## W4MoO12 (P1)
r2SCAN+U results
number of electrons in occupied 5d states per W atom: 3.2
W 5d-band center vs. VBM (occupied states): -5.30 eV
number of electrons in occupied 4d states per Mo atom: 3.8
Mo 4d-band center vs. VBM (occupied states): -4.45 eV
number of electrons in occupied 2p states per O atom: 4.9
O 2p-band center vs. VBM (occupied states): -4.82 eV

## C28H28N2Ni2O14 (P-1)
r2SCAN+rVV10 results
number of electrons in occupied 2p states per C atom: 2.6
C 2p-band center vs. VBM (occupied states): -5.29 eV
number of electrons in occupied 2p states per O atom: 4.8
O 2p-band center vs. VBM (occupied states): -4.11 eV

## Sr3Zn4 (Immm)
r2SCAN results
number of electrons in occupied 3d states per Zn atom: 10
occupied Zn 3d band center relative to the Fermi level: -7.35 eV

## ZrNi3As2 (C2/m)
r2SCAN results
number of electrons in occupied 4d states per Zr atom: 3.2
occupied Zr 4d band center relative to the Fermi level: -2.93 eV
number of electrons in occupied 3d states per Ni atom: 8.9
occupied Ni 3d band center relative to the Fermi level: -2.29 eV
number of electrons in occupied 4s states per As atom: 1.6
occupied As 4s band center relative to the Fermi level: -12.84 eV